When SnTiBa2O6 (space group Pmm2) is calculated with PET-OMat-S (machine-learned potential), the cell volume (10 atoms) is 140.9 Å³.
We ran MACE-MPA-0 (machine-learned potential) on Cd7Se2Te5 (space group C2/m) and found that its cell volume (28 atoms) is 772.9 Å³ and its volume per atom is 27.60 Å³.
When AlLiK2Sb2 (space group Ibam) is calculated with DFT-PBE, the cell volume (24 atoms) is 735.1 Å³.
When Nb3Fe3C (space group Fd-3m) is calculated with DFT-PBEsol, the cell volume is 1409 Å³ and the number of formula units Z is 16.
When La2S3 (space group C2/m) is calculated with PET-MAD-S 1.6 (machine-learned potential), the cell volume (20 atoms) is 626.6 Å³.
When PtNi2Cu3 (space group Cm) is calculated with MACE-MPA-0 (machine-learned potential), the cell volume (Z = 2) is 148.2 Å³.
We ran DFT-PBEsol on In2CdSc (space group P4/mmm) and found that its cell volume (4 atoms) is 84.45 Å³.
We ran DFT-r2SCAN on HfSiAs (space group Pnma) and found that its cell volume is 212.3 Å³ and its number of formula units Z is 4.
When AlGaN2 (space group P3m1) is calculated with MACE-MPA-0+D3(BJ) (machine-learned potential), the cell volume is 43.82 Å³ and the number of formula units Z is 1.
When Tl2Sc2US6 (space group C2/m) is calculated with r2SCAN+rVV10, the cell volume (Z = 2) is 569.6 Å³.
We ran DFT-r2SCAN on K3CsSe2 (space group P-4m2) and found that its cell volume is 247.2 Å³ and its number of formula units Z is 1.
We ran vdW-DF3-opt1 on SnLa6SiC2 (space group Fm-3m) and found that its cell volume (40 atoms) is 1079 Å³ and its volume per atom is 26.97 Å³.
When pyrargyrite Ag3SbS3 (space group R3c) is calculated with PET-OMat-S+D3(BJ) (machine-learned potential), the cell volume (hexagonal axes, 42 atoms) is 892.9 Å³ and the volume per atom is 21.26 Å³.
When SnAu2 (space group Fm-3m) is calculated with PET-OMat-S (machine-learned potential), the cell volume (Z = 4) is 275.2 Å³ and the volume per atom is 22.93 Å³.
We ran SevenNet-0 (machine-learned potential) on 2H-BaNiO3 (space group P63/mmc) and found that its cell volume (Z = 2) is 136.4 Å³ and its volume per atom is 13.64 Å³.
We ran DFT-r2SCAN on GaMnB (space group Cmmm) and found that its cell volume (Z = 4) is 129.4 Å³ and its volume per atom is 10.78 Å³.
We ran r2SCAN+rVV10 on In2TaTi (space group P4/mmm) and found that its cell volume is 75.55 Å³ and its number of atoms in the cell is 4.
We ran SevenNet-l3i5 (machine-learned potential) on CdCuAgSc (space group F-43m) and found that its cell volume (16 atoms) is 288.3 Å³ and its volume per atom is 18.02 Å³.
We ran DFT-r2SCAN on NiPdGeSi (space group Pmn21) and found that its cell volume (8 atoms) is 112.7 Å³.
We ran r2SCAN+D4+SOC on K2NiF4-type ZnRb2F4 and found that its cell volume is 231.7 Å³ and its number of formula units Z is 2.
We ran DFT-PBEsol on TaMn4S8 (space group R-3m) and found that its cell volume (hexagonal axes) is 679.8 Å³ and its number of atoms in the cell is 39.
We ran DFT-r2SCAN on HfHgNa2F8 (space group P222) and found that its cell volume (Z = 1) is 156.0 Å³ and its volume per atom is 13.00 Å³.
We ran r2SCAN+rVV10 on Pb2OSe (space group Pmmn) and found that its cell volume (8 atoms) is 202.6 Å³.
When GaMg2CuSe4 (space group Pmn21) is calculated with r2SCAN+rVV10, the cell volume (16 atoms) is 380.5 Å³.
We ran PBE+U on NiFeGeO4 (space group Pnma) and found that its cell volume is 323.4 Å³, its number of formula units Z is 4 and its volume per atom is 11.55 Å³.
We ran DFT-r2SCAN on Sc2ZrCo2 (space group C2/c) and found that its cell volume (Z = 4) is 356.0 Å³.
When MoYC2 (space group Pnma) is calculated with DFT-r2SCAN, the cell volume (Z = 4) is 208.3 Å³.
When AuAgGe2Se2S4 (space group Cm) is calculated with r2SCAN+D3(BJ), the cell volume (Z = 2) is 470.9 Å³ and the volume per atom is 23.54 Å³.
When Ag3Cu (space group P4/mmm) is calculated with TPSS, the cell volume is 62.78 Å³ and the number of formula units Z is 1.
When BiBeK (space group P63/mmc) is calculated with r2SCAN+rVV10, the cell volume (6 atoms) is 173.9 Å³.
We ran DFT-r2SCAN on double perovskite Ba2MgWO6 (space group Fm-3m) and found that its cell volume is 533.9 Å³ and its number of formula units Z is 4.
When ScBeSi (space group P63/mmc) is calculated with r2SCAN+rVV10, the cell volume (Z = 2) is 89.82 Å³.